Computed values

calcium platinum germanide CaPtGe [P21/c]
functional: r2SCAN meta-GGA
spectral reflectance R(λ) at 450 nm: 47 %
spectral reflectance R(λ) at 550 nm: 49 %
spectral reflectance R(λ) at 633 nm: 53 %
spectral reflectance R(λ) at 650 nm: 54 %

Mg2NiRh [Fm-3m]
functional: r2SCAN meta-GGA
spectral reflectance R(λ) at 450 nm: 56 %
spectral reflectance R(λ) at 550 nm: 60 %
spectral reflectance R(λ) at 633 nm: 63 %
spectral reflectance R(λ) at 650 nm: 64 %

Ti-Ir-Pt compound Ti2IrPt [P4/mmm]
functional: r2SCAN meta-GGA
spectral reflectance R(λ) at 450 nm: 53 %
spectral reflectance R(λ) at 550 nm: 56 %
spectral reflectance R(λ) at 633 nm: 59 %
spectral reflectance R(λ) at 650 nm: 58 %

Sr-Ag-In compound Sr3Ag7In2 [R-3m]
functional: r2SCAN meta-GGA
spectral reflectance R(λ) at 450 nm: 70 %
spectral reflectance R(λ) at 550 nm: 74 %
spectral reflectance R(λ) at 633 nm: 77 %
spectral reflectance R(λ) at 650 nm: 77 %

thorium iridium germanide ThIr2Ge2 [P4/nmm]
functional: r2SCAN meta-GGA
spectral reflectance R(λ) at 450 nm: 48 %
spectral reflectance R(λ) at 550 nm: 43 %
spectral reflectance R(λ) at 633 nm: 48 %
spectral reflectance R(λ) at 650 nm: 48 %

Mn-Ni-Zn compound Mn3Ni4Zn [R-3m]
functional: r2SCAN meta-GGA
spectral reflectance R(λ) at 450 nm: 41 %
spectral reflectance R(λ) at 550 nm: 46 %
spectral reflectance R(λ) at 633 nm: 53 %
spectral reflectance R(λ) at 650 nm: 53 %

calcium magnesium palladium germanide CaMgPd2Ge2 [P-3m1]
functional: r2SCAN meta-GGA
spectral reflectance R(λ) at 450 nm: 30 %
spectral reflectance R(λ) at 550 nm: 65 %
spectral reflectance R(λ) at 633 nm: 72 %
spectral reflectance R(λ) at 650 nm: 72 %

Sr-Mg-Pd-Zn compound SrMgPdZn [R3m]
functional: r2SCAN meta-GGA
spectral reflectance R(λ) at 450 nm: 58 %
spectral reflectance R(λ) at 550 nm: 66 %
spectral reflectance R(λ) at 633 nm: 70 %
spectral reflectance R(λ) at 650 nm: 71 %

Ti3TaC4 [Cmmm]
functional: r2SCAN meta-GGA
spectral reflectance R(λ) at 450 nm: 45 %
spectral reflectance R(λ) at 550 nm: 44 %
spectral reflectance R(λ) at 633 nm: 41 %
spectral reflectance R(λ) at 650 nm: 40 %

Ba-Ca-Zn compound Ba2CaZn6 [P6/mmm]
functional: r2SCAN meta-GGA
spectral reflectance R(λ) at 450 nm: 52 %
spectral reflectance R(λ) at 550 nm: 66 %
spectral reflectance R(λ) at 633 nm: 71 %
spectral reflectance R(λ) at 650 nm: 71 %

MgZrNiZn [F-43m]
functional: r2SCAN meta-GGA
spectral reflectance R(λ) at 450 nm: 50 %
spectral reflectance R(λ) at 550 nm: 45 %
spectral reflectance R(λ) at 633 nm: 44 %
spectral reflectance R(λ) at 650 nm: 45 %

Sc-Hf-Zn compound Sc2HfZn5 [I4/mmm]
functional: r2SCAN meta-GGA
spectral reflectance R(λ) at 450 nm: 50 %
spectral reflectance R(λ) at 550 nm: 53 %
spectral reflectance R(λ) at 633 nm: 54 %
spectral reflectance R(λ) at 650 nm: 54 %

sodium magnesium rhodium oxide Na2MgRhO4 [P2/m]
functional: r2SCAN meta-GGA
spectral reflectance R(λ) at 450 nm: 15 %
spectral reflectance R(λ) at 550 nm: 13 %
spectral reflectance R(λ) at 633 nm: 15 %
spectral reflectance R(λ) at 650 nm: 15 %

Pd6PtAu5 [Immm]
functional: r2SCAN meta-GGA
spectral reflectance R(λ) at 450 nm: 54 %
spectral reflectance R(λ) at 550 nm: 61 %
spectral reflectance R(λ) at 633 nm: 65 %
spectral reflectance R(λ) at 650 nm: 66 %

Au-Zn-In compound Au6Zn2In [C2/m]
functional: r2SCAN meta-GGA
spectral reflectance R(λ) at 450 nm: 73 %
spectral reflectance R(λ) at 550 nm: 83 %
spectral reflectance R(λ) at 633 nm: 84 %
spectral reflectance R(λ) at 650 nm: 84 %

La3Mg2Pt3In [Amm2]
functional: r2SCAN meta-GGA
spectral reflectance R(λ) at 450 nm: 41 %
spectral reflectance R(λ) at 550 nm: 53 %
spectral reflectance R(λ) at 633 nm: 58 %
spectral reflectance R(λ) at 650 nm: 57 %

Ta4AuAlC2 [P-6m2]
functional: r2SCAN meta-GGA
spectral reflectance R(λ) at 450 nm: 42 %
spectral reflectance R(λ) at 550 nm: 52 %
spectral reflectance R(λ) at 633 nm: 58 %
spectral reflectance R(λ) at 650 nm: 57 %

zirconium copper oxide Zr6CuO [P-1]
functional: r2SCAN meta-GGA
spectral reflectance R(λ) at 450 nm: 54 %
spectral reflectance R(λ) at 550 nm: 54 %
spectral reflectance R(λ) at 633 nm: 56 %
spectral reflectance R(λ) at 650 nm: 56 %

Y-Sc-Zn compound Y3ScZn8 [R3m]
functional: r2SCAN meta-GGA
spectral reflectance R(λ) at 450 nm: 38 %
spectral reflectance R(λ) at 550 nm: 60 %
spectral reflectance R(λ) at 633 nm: 65 %
spectral reflectance R(λ) at 650 nm: 66 %

PtAu2Zn8 [C2/m]
functional: r2SCAN meta-GGA
spectral reflectance R(λ) at 450 nm: 62 %
spectral reflectance R(λ) at 550 nm: 67 %
spectral reflectance R(λ) at 633 nm: 73 %
spectral reflectance R(λ) at 650 nm: 74 %

Ag2GaBi [R-3m]
functional: r2SCAN meta-GGA
spectral reflectance R(λ) at 450 nm: 57 %
spectral reflectance R(λ) at 550 nm: 67 %
spectral reflectance R(λ) at 633 nm: 71 %
spectral reflectance R(λ) at 650 nm: 73 %

Mg-Cu-Au compound Mg2CuAu5 [Pbam]
functional: r2SCAN meta-GGA
spectral reflectance R(λ) at 450 nm: 60 %
spectral reflectance R(λ) at 550 nm: 62 %
spectral reflectance R(λ) at 633 nm: 74 %
spectral reflectance R(λ) at 650 nm: 76 %

SrCrIn5 [P4/mmm]
functional: r2SCAN meta-GGA
spectral reflectance R(λ) at 450 nm: 69 %
spectral reflectance R(λ) at 550 nm: 67 %
spectral reflectance R(λ) at 633 nm: 69 %
spectral reflectance R(λ) at 650 nm: 69 %

Sc-Cu-Au-In compound Sc3CuAu2In3 [P-62m]
functional: r2SCAN meta-GGA
spectral reflectance R(λ) at 450 nm: 45 %
spectral reflectance R(λ) at 550 nm: 54 %
spectral reflectance R(λ) at 633 nm: 57 %
spectral reflectance R(λ) at 650 nm: 58 %